r2SCAN run on LiInGe2O6 in C2/c finished: unit cell volume (Z = 4) = 484.0 Å³
mBEEF run on V4N2AsSb in P-6m2 finished: unit cell volume (Z = 1) = 97.95 Å³
PET-OMat-S (machine-learned potential) run on IrRu3 in Pm-3m finished: unit cell volume (4 atoms) = 55.84 Å³
PET-MAD-S 1.6 (machine-learned potential) run on GeSi8C in R3m finished: unit cell volume (hexagonal axes) = 550.8 Å³, number of formula units Z = 3